DFT results

trigonal Ba3Te2Se in P-3m1, no. 164, at 600 K / r2SCAN+rVV10 / phonon frequency at 50% of cumulative κ_lat (grain size 100 nm): 51 cm⁻¹ / phonon frequency at 90% of cumulative κ_lat (grain size 100 nm): 85 cm⁻¹
MgIn2SnO6 in R3, at 300 K / r²SCAN / phonon frequency at 50% of cumulative κ_lat (grain size 100 nm): 81 cm⁻¹ / phonon frequency at 90% of cumulative κ_lat (grain size 100 nm): 163 cm⁻¹